According to HSE06 hybrid DFT, Cu4Mn6O15S4Sr8 (C2/m, no. 12) has a theoretical band gap of 0.00 eV.